* FrBaSbS4 in P2_1/m: r²SCAN+rVV10 vibrational entropy at 50 K 62.3 J/(mol K), vibrational entropy at 100 K 129.5 J/(mol K), vibrational entropy at 200 K 224.0 J/(mol K), vibrational entropy at 298 K 287.0 J/(mol K), vibrational entropy at 600 K 404.6 J/(mol K), vibrational entropy at 1000 K 492.8 J/(mol K)